Calculated properties

r2SCAN+U gives LiNi3O4 in C2/m a harmonic CV per unit volume at 298 K from r2SCAN with a Hubbard U correction of 3.67 MJ/(m³·K).

derived from harmonic phonons (r2SCAN+U, with PBEsol's Born charges) gives A-site-ordered perovskite calcium copper titanate a harmonic CV per unit volume at 298 K from r2SCAN with a Hubbard U correction of 3.15 MJ/(m³·K).

derived from harmonic phonons (r2SCAN+U, with PBEsol+U's Born charges) gives triclinic Co2F3Li6NiO6 in #2 a harmonic CV per unit volume at 298 K from r2SCAN with a Hubbard U correction of 3.83 MJ/(m³·K).

derived from harmonic phonons (r2SCAN+U, with PBEsol+U's Born charges) predicts that orthorhombic Co4KO12P3 in #58 has a harmonic CV per unit volume at 298 K from r2SCAN with a Hubbard U correction of 2.33 MJ/(m³·K).

derived from harmonic phonons (r2SCAN+U, with PBEsol+U's Born charges) gives B1 manganese(II) oxide a harmonic CV per unit volume at 298 K from r2SCAN with a Hubbard U correction of 3.25 MJ/(m³·K).